First-principles data

Q: What does r²SCAN give for BaPtAgIn [R3m]?
A: The calculated fundamental gap including spin–orbit effects is 0.00 eV.

Task: estimate the r²SCAN result for rhombohedral Ti2Ir3Al2 [R-3m].
Answer: calculated fundamental gap including spin–orbit effects 0.00 eV

Q: What does HSE06 give for a random alloy of SiGe (Ge content 10.9%) [Fd-3m]?
A: The calculated fundamental gap including spin–orbit effects is 1.09 eV and the calculated bowing constant of the band gap is 0.14 eV.

When undoped CuGaSSe (I-42d) is measured, the optical gap is 1.92 eV (temperature not clearly stated, probably 77 K, absorption).
Task: estimate the HSE06 result for a random alloy of CuGaSSe [I-42d].
Answer: calculated fundamental gap including spin–orbit effects 1.69 eV and calculated bowing constant of the band gap 0.14 eV

Task: estimate the r²SCAN result for tetragonal ZrTcSb [I4/mmm].
Answer: calculated fundamental gap including spin–orbit effects 0.00 eV

Q: What does r²SCAN give for cubic V6FeSn [Pm-3]?
A: The calculated fundamental gap including spin–orbit effects is 0.00 eV.

Task: estimate the r2SCANh result for triclinic Ag8BiGa7O16 [P1].
Answer: calculated fundamental gap including spin–orbit effects 1.85 eV, crystal density 6.74 g/cm3 and decomposition energy ΔEd (compound minus competing phases) 95 meV per atom

Task: estimate the r2SCAN+rVV10 result for rhombohedral CaIn4SnSe8 [R3m].
Answer: calculated fundamental gap including spin–orbit effects 0.00 eV

Task: estimate the HSE06 result for a random alloy of GaSbP (P content 51.1%) [F-43m].
Answer: calculated fundamental gap including spin–orbit effects 1.20 eV, calculated bowing constant of the band gap 2.22 eV and SOC-corrected bandgap bowing parameter 2.30 eV

Q: What does HSE06 give for orthorhombic YBi2F11 [Ibam]?
A: The calculated fundamental gap including spin–orbit effects is 0.00 eV.

Task: estimate the r²SCAN result for orthorhombic Cr3Ir5 [Amm2].
Answer: calculated fundamental gap including spin–orbit effects 0.00 eV

Task: estimate the HSE06 result for a random alloy of Ag0.233Cu0.767AlO2 [R-3m].
Answer: calculated fundamental gap including spin–orbit effects 3.23 eV

Q: What does r²SCAN give for Y4NiPt3 [Pm]?
A: The calculated fundamental gap including spin–orbit effects is 0.00 eV.

Q: What does r2SCAN+rVV10 give for orthorhombic La6GeSb2 [Amm2]?
A: The calculated fundamental gap including spin–orbit effects is 0.00 eV.

Q: What does r²SCAN give for MgV4Ir5 [P4/mmm]?
A: The calculated fundamental gap including spin–orbit effects is 0.00 eV.

Q: What does HSE06 give for Ni2SbSe3 [R-3m]?
A: The calculated fundamental gap including spin–orbit effects is 0.00 eV.

Q: What does r²SCAN give for rhombohedral Ni3Sn2 [R-3m]?
A: The calculated fundamental gap including spin–orbit effects is 0.00 eV.

Task: estimate the HSE06 result for a random alloy of AgAl0.125Ga0.875Se2 [I-42d].
Answer: calculated fundamental gap including spin–orbit effects 1.47 eV and calculated bowing constant of the band gap 0.17 eV

Q: What does r²SCAN give for monoclinic Pt8Cu3B2 [C2/m]?
A: The calculated fundamental gap including spin–orbit effects is 0.00 eV.

Q: What does HSE06 give for monoclinic Ba2AuGaN [P21/m]?
A: The calculated fundamental gap including spin–orbit effects is 0.00 eV.

Q: What does HSE06 give for orthorhombic LiBiInO4 [Imma]?
A: The calculated fundamental gap including spin–orbit effects is 0.00 eV.

Q: What does HSE06 give for In2BiAs [P-4m2]?
A: The calculated fundamental gap including spin–orbit effects is 0.00 eV.

Q: What does HSE06 give for rhombohedral Sr4ScIrSb2O12 [R-3]?
A: The calculated fundamental gap including spin–orbit effects is 2.46 eV.

Q: What does r2SCAN+rVV10 give for tetragonal LaIrSb [I41md]?
A: The calculated fundamental gap including spin–orbit effects is 0.00 eV.